Calculated properties

According to r²SCAN+rVV10, ThOsZn (Imma) has a net moment of 0.00 μB/formula unit.

At the HSE06 level, ReCo2Si (Fm-3m) (remark: another spin order may be lower) shows a net moment per formula unit of 4.94 μB.

According to r²SCAN+rVV10, Cs3Sn2Br9 (P3m1) has a total magnetic moment of 0.00 μB/formula unit.

According to vdW-DF-cx, Sr2NdN2Cl (P-3m1) (remark: 4f moments left out) has a total spin moment per formula unit of 0.00 μB.

According to HSE06, monoclinic LaMoO4 (C2/c, monoclinic) (remark: other calculations of this phase find no net moment) has a magnetic moment per formula unit of 1.00 μB.

According to r2SCAN, defect chalcopyrite HgAl2S4 has a total spin moment per formula unit of 0.00 μB.

At the r2SCAN level, KSc4As3Te2 (R-3m) shows a net magnetic moment of 0.00 μB/formula unit.

According to r2SCAN, VOs3B8 (P63/mmc) has a total magnetic moment of 0.00 μB per formula unit.

At the LAK level, orthorhombic iron(III) tantalate (Cmm2, orthorhombic) (remark: not the ground state) shows a magnetic moment of 5.00 μB/formula unit.

At the r²SCAN+rVV10 level, monoclinic Pb2RuBiO6 (P21/c, monoclinic) (remark: not the ground state) shows a total magnetic moment per formula unit of 3.0 μB.

According to r²SCAN+U, K4BaNp3O12 (Im-3m) has a magnetic moment of 0.00 μB per formula unit.

At the r²SCAN+U level, orthorhombic calcium chromite (Pnma, orthorhombic) shows a net moment per formula unit of 0.00 μB.

According to r2SCAN, orthorhombic Ca2LaIr (Cmcm, orthorhombic) has a total magnetic moment per formula unit of 0.00 μB.

According to r2SCAN, cubic SrRu4As12 (Im-3, cubic) has a net moment of 0.00 μB/formula unit.

At the r2SCAN level, HfGa2Al (P-3m1) shows a total magnetic moment per formula unit of 0.00 μB.

According to r2SCAN, BiNb3O10 (P-1) has a magnetic moment per formula unit of 0.00 μB.

At the r²SCAN+U level, trigonal Nb2V4O9 (P3c1, trigonal) shows a total spin moment of 0.00 μB per formula unit.

According to PBEsol, monoclinic Fe2Ni (C2/m, monoclinic) has a magnetic moment per formula unit of 5.94 μB.

According to PBE+U, cubic Gd4IrSn (F-43m, cubic) (remark: another spin order may be lower) has a total magnetic moment of 29.86 μB per formula unit.

At the r²SCAN+rVV10 level, Zn7P10 (Fdd2) shows a total moment μ_tot of 0.00 μB per formula unit.

According to PBE+U, Be2CrO4 (Pbam) has a net moment per formula unit of 0.00 μB.

According to r2SCAN, orthorhombic K2Nb6P3S6 (Pmc21, orthorhombic) has a total magnetic moment of 0.00 μB/formula unit.

At the r2SCAN level, cubic LuAu2Sn (Fm-3m, cubic) shows a magnetic moment of 0.00 μB/formula unit.

At the r²SCAN+rVV10 level, monoclinic Na2Zn2Se3 (C2/c, monoclinic) shows a magnetic moment per formula unit of 0.00 μB.

According to r2SCAN, orthorhombic Ca2ReC2 (Pnma, orthorhombic) has a total spin moment per formula unit of 0.00 μB.

At the r2SCAN level, orthorhombic CuCo3Ni2 (Amm2, orthorhombic) (remark: another spin order may be lower) shows a net magnetic moment of 7.04 μB/formula unit.

At the r²SCANh level, monoclinic TaNbO2N2 (P21, monoclinic) shows a net magnetic moment of 0.00 μB per formula unit.

According to r²SCAN+D3(BJ)-ATM, rutile vanadium dioxide (P42/mnm, tetragonal) has a net moment per formula unit of 1.00 μB.

At the PBEsol level, rhombohedral calcium titanate (R3c, rhombohedral) shows a net magnetic moment of 0.00 μB per formula unit.

At the PBEsol level, trigonal Hf36CuSn18P17 (P-3m1, trigonal) shows a total spin moment per formula unit of 0.00 μB.

According to r²SCAN+rVV10, monoclinic Mn2CrS6 (C2/m, monoclinic) has a net moment of 8.07 μB/formula unit.

At the r²SCAN+U level, monoclinic Sc2Ti4O9 (Cc, monoclinic) shows a total spin moment per formula unit of 0.00 μB.